Calculated properties

Within MACE-MPA-0 (machine-learned potential), IrCr2SbO8 (Cmmm) is found to have a unit cell volume of 264.5 Å³ and a number of atoms in the cell of 24. Within PET-OMAD-S (machine-learned potential), Y2C electride (R-3m) is found to have a unit cell volume (hexagonal axes) of 200.2 Å³ and a number of atoms in the cell of 9.